- Ca4TiN4 in P-1: r2SCAN meta-GGA wavenumber shift per unit pressure of the highest-lying mode 7.2 cm-1/GPa, mode Grüneisen parameter of the highest-frequency phonon 0.95, minimum mode Grüneisen parameter for frequencies at or above 50 cm-1 0.0, volumetric elastic modulus 95 GPa
- Rh2CuAl in P4/mmm: HSEsol average DOS within approximately ±0.4 eV of the Fermi level 0.594 states/eV per atom
- Fe2VAl in Fm-3m: r2SCAN meta-GGA theoretical VBM–CBM gap 0.17 eV
- MgMn2GaO6 in P1, temperature: 300 K: r²SCAN+U wavenumber below which vibrational modes carry 50% of the heat current 85 1/cm, wavenumber below which vibrational modes carry 90% of the heat current 206 1/cm
- FeNi2Al4 in I4/mmm: vdW-DF average DOS within approximately ±0.2 eV of the Fermi level 0.469 states/eV per atom, spin polarisation near the Fermi level 9.90 %, maximum atom-resolved spin moment 1.047 μ_B
- Y0.5Zr0.5B2 in P6/mmm, random alloy: r2SCAN meta-GGA average Y–B nearest-neighbor distance 2.65 angstrom, average Zr–B nearest-neighbor distance 2.61 angstrom
- InGaP2(100) [zincblende (110)] on top of InS(010): r²SCAN+rVV10 ideal work of separation (W_sep) 1.14 J m⁻², minimum distance across the interface d_min 2.29 angstrom, dipole potential step across the interface -0.94 eV
- GaAlO3 in R32: r²SCANh total magnetic moment per atom 0.00 μB/atom
- Mn2FeNi in Pmm2, at 4 GPa: HSE06 hybrid DFT V/N 9.9 Å3/atom
- Nb2V3Al (10-10) surface in P63/mmc, film thickness 4.2 Å: r2SCAN meta-GGA surface energy 2.69 J m⁻²
- Ba2Rh6SnAs in R-3: r2SCAN meta-GGA product of resistivity and electron mean free path along the least favourable axis 35.6 ×10⁻¹⁶ Ω m²
- Ta6Mo5Ir in Immm: r2SCAN meta-GGA Ta 5d PDOS per atom integrated over occupied states 3.9, band center ε_5d − E_F of occupied Ta states -2.42 eV, Mo 4d PDOS per atom integrated over occupied states 5.4, band center ε_4d − E_F of occupied Mo states -2.15 eV, Ir 5d PDOS per atom integrated over occupied states 7.8, band center ε_5d − E_F of occupied Ir states -3.79 eV
- RbNaOs2O8 in C2/m: r2SCAN meta-GGA effective mass of electrons 8.40 mₑ
- BaAg2SnSe4 in I222, temperature: 300 K: r²SCAN+rVV10 lattice thermal conductivity along the a axis within a single 100 nm grain 0.58 W/(m K), intragranular κ_lat along the b axis (grain size 100 nm) 0.40 W/(m K), c-axis lattice thermal conductivity of a single 100 nm grain 0.37 W/(m K)
- CaMgO2 in Pmmn: HSE06 hybrid DFT theoretical smallest direct gap 5.941 eV
- Sn2SiS4 in P21/c: r²SCAN+rVV10 energy above hull (E_hull) 4 meV atom⁻¹, cohesive energy 4.06 eV per atom, ρ_calc 3.71 g/cm^3, E_form (SOC) -0.614 eV per atom; vs measured: density 3.869 g/cm³ (monoclinic, X-ray density)
- Ba5Zn6 in Cmmm: r2SCAN meta-GGA rigidity modulus 5.8 GPa, Young modulus 16.1 GPa, transverse contraction ratio 0.38, ρ_calc 4.90 g/cm^3, bulk modulus B 21.1 GPa, universal anisotropy index A^U 1.4
- chalcopyrite AgGaSe2 in I-42d, Ga-site Si, under the most favorable growth conditions for the defect: r²SCAN with HSE06 band edges (remark: further charges may be stable) charge-state +1 formation energy (E_F at the VB maximum) -0.39 eV, charge-state 0 formation energy (E_F at the VB maximum) 0.99 eV, charge-state -1 formation energy (E_F at the VB maximum) 3.13 eV
- Sr2P2S6 in P21/c, electrons: HSE06 with spin–orbit coupling S at carrier concentration 1e+18 cm⁻³ and T = 300 K -592 uV/K, S at carrier concentration 1e+19 cm⁻³ and T = 300 K -394 uV/K, S at carrier concentration 1e+20 cm⁻³ and T = 300 K -203 uV/K, S at carrier concentration 1e+21 cm⁻³ and T = 300 K -81 uV/K
- Cs2ThBr4Cl2 in C2/m: r²SCAN+rVV10 shortest Th–Cl distance 2.67 angstrom, shortest Th–Br distance 2.84 angstrom, shortest Cs–Cl distance 3.67 angstrom
- Ca2MgSbN in P4/mmm, holes: HSE06 with spin–orbit coupling (S²σ/τ)_max at T = 300 K 4.4 ×10¹⁰ W/(m K² s), (S²σ/τ)_max at T = 600 K 9.0 ×10¹⁰ W/(m K² s), (S²σ/τ)_max at T = 900 K 15 ×10¹⁰ W/(m K² s)
- YIn2 in I41/amd: r2SCAN meta-GGA ω_p 3.27 eV, RMS Fermi velocity 4.24 ×10⁵ m/s, ρλ 22.1 ×10⁻¹⁶ Ω m², smallest intraband plasma frequency 2.30 eV, maximum plasma energy ħω_p 3.66 eV, resistivity–mean free path product along the best axis 17.9 ×10⁻¹⁶ Ω m²
- Ba5YO6 in C2/m: r²SCAN+rVV10 enthalpy of formation -2.94 eV per atom
- TiPd2Al3 in P4/mmm: r2SCAN meta-GGA V/N 14.9 Å3/atom